When orthorhombic Sc2IrAg (space group Immm) is calculated with PET-OMat-S (machine-learned potential), the volume of the unit cell is 146.3 Å³ and the number of formula units Z is 2.